Simulation summary

compound, symmetry, system, functional, remark, result
monoclinic BaPt4As6, "C2/c, No. 15", -, r²SCAN, -, cell volume per atom 20.1 Å³ per atom
brannerite-type ZnV2O6, -, H(i) defect, r²SCAN with HSE06 band edges, -, number of unpaired spins in charge state +1 0.00; number of unpaired spins in charge state 0 1
W6IrCo, Pm-3, "neutral Ir-on-W antisite, 32-atom cell", PBEsol, -, mean density of states in a window of roughly ±0.4 eV centred on EF 0.995 states/eV per atom; net spin magnetization integrated over the cell 0.000 Bohr magnetons; largest atomic spin magnetic moment 0.000 Bohr magnetons
orthorhombic ordered TiGe1.5Si0.5, "C222_1, No. 20", at 600 K, r²SCAN, "metallic, and in good metals electrons carry most of the heat; by r2SCAN, their part is 53 W/(m K) at 300 K; the lattice part leaves out scattering by electrons, so may be too high", lattice thermal conductivity κL 4.0 W m-1 K-1; lattice thermal conductivity κl in the absence of isotopic disorder 4.1 W m-1 K-1; phonon thermal conductivity κph in grains of size 100 nm 2.7 W m-1 K-1; thermal diffusivity α (lattice only) 1.5 mm²/s; isochoric heat capacity Cv 2.64 MJ/(m³ K); heat-capacity-weighted relative anharmonic linewidth (% of phonon frequency) 2.1
Cs4HgAs2, R-3m, -, r²SCAN+rVV10, -, convex hull distance ΔE_hull 0.0 meV atom⁻¹; atomisation energy per atom 2.00 eV/atom; crystallographic density Dx 4.52 g/cc; E_form (SOC) -0.591 eV/atom
rhombohedral CsErS2, "R-3m, No. 166", -, r²SCAN+rVV10, -, ΔE(VB1–VB2) 0.00 eV
CsKH2, R3m, -, PBEsol+D4, -, static εr 7.9
trigonal Ba2BeH6, "P-3m1, No. 164", -, r²SCAN shifted to the HSE06 gap, -, static refractive index n(0) 2.21; high-frequency relative permittivity 4.90; index of refraction at 589 nm 2.33; static electronic birefringence 0.066; birefringence value (Δn) at λ = 589 nm 0.075; reciprocal dispersive power 14
monoclinic Er(SO4)(OH), "P2_1/c, No. 14", -, r²SCAN, -, mh* (7° from a) 5.8 m0; hole mass along the b-axis 6.7 m0; m* of holes at 7° from the normal to (001) 14 m0
magnesite (MgCO3), -, -, r²SCAN, -, rms vibrational amplitude of magnesium along a single axis at T = 0 K 0.051 Å; rms vibrational amplitude of carbon along a single axis at T = 0 K 0.048 Å; rms vibrational amplitude of oxygen along a single axis at T = 0 K 0.055 Å
cubic Sr2MnAlO6, "Fm-3m, No. 225", -, HSE06, -, calculated electronic band gap 0.00 eV
tetragonal Cs2RuBr2Cl4, "I4/mmm, No. 139", -, r²SCAN+rVV10, -, magnetization M 0.00 Bohr magnetons per atom
amorphous Ge14Sb10As6Te70, -, -, r²SCAN+rVV10, a learned potential made the glass, dens. 5.590 g/cc; elastic modulus (E) 20.574 GPa; average CN 2.553; average distance between bonded atoms 2.752 Å; energy of formation from the elements 0.063 eV/atom
monoclinic RbPdF4, "C2/c, No. 15", -, r²SCAN, -, TN 66 K; magnetic transition temperature from mean-field theory (MFT) 178 K; paramagnetic Curie temperature θp -206 K; width of the magnon spectrum 99 meV; spin-wave velocity along the fastest direction 36 km s⁻¹
orthorhombic CdZn7Se2Te6, "Pmm2, No. 25", -, r²SCAN, -, softest optical mode frequency at q = 0 (negative if unstable) 32.31 cm-1; one-third of the trace of the high-frequency dielectric tensor 7.556; directionally averaged long-wavelength refractive index 2.749
monoclinic TiIrO4, "Pc, No. 7", -, r²SCAN, -, bulk elastic modulus 257 GPa
(100)-oriented monoclinic Y2ZnO4 surface, "C2/m, No. 12", O termination above O and Y, r²SCAN, -, average surface stress (fxx + fyy)/2 (positive in tension) 1.9 N/m
monoclinic YAgW2O8, "C2/m, No. 12", at 300 K, r²SCAN, -, lattice thermal conductivity κL 1.3 W m-1 K-1; lattice thermal conductivity κl in the absence of isotopic disorder 1.3 W m-1 K-1; phonon thermal conductivity κph in grains of size 100 nm 1.2 W m-1 K-1; thermal diffusivity α (lattice only) 0.52 mm²/s; isochoric heat capacity Cv 2.48 MJ/(m³ K); heat-capacity-weighted relative anharmonic linewidth (% of phonon frequency) 3.7
orthorhombic CuCrZrS4, "Imma, No. 74", -, r²SCAN, -, TN 68 K; magnetic transition temperature from mean-field theory (MFT) 99 K; paramagnetic Curie temperature θp -7.2 K; width of the magnon spectrum 29 meV; spin-wave velocity along the fastest direction 7.0 km s⁻¹; lowest magnon propagation speed 4.3 km s⁻¹
monoclinic Sc6Ir2O, "P2_1/c, No. 14", -, r²SCAN, -, calculated Eg (with SOC) 0.00 eV
film of Fm-3m YN(100) on Fm-3m LiI(100), -, -, r²SCAN+rVV10 with HSE06 band edges, -, ΔEv (film relative to the substrate) 2.48 eV; ΔEc (film relative to the substrate) -1.42 eV
double perovskite Ca2FeIrO6, -, -, r²SCAN+U, -, Pugh's ductility index (B/G) 2.20; longitudinal elastic wave velocity (vl) 6.75 km s⁻¹; transverse sound velocity 3.59 km s⁻¹; average elastic wave velocity vm 4.01 km s⁻¹; θ_Debye 531 K; minimum phonon thermal conductivity 1.5 W m-1 K-1
SrCa2H6, P-3m1, "carriers: holes, per-atom: 0.1", r²SCAN, -, "superconducting critical temperature Tc at a hole concentration of 0.1 per atom in r2SCAN 11.3 K; superconducting critical temperature Tc at a hole doping of 0.1 per atom (anisotropic theory, r2SCAN) 11.3 K; r2SCAN λep at a hole doping of 0.1 h⁺/atom 0.68; Allen–Dynes log-average phonon frequency (0.1 holes/atom, r2SCAN) 35.9 meV"
rhombohedral B2PAs, "R3m, No. 160", -, DD-PBE0, -, calculated electronic band gap 1.63 eV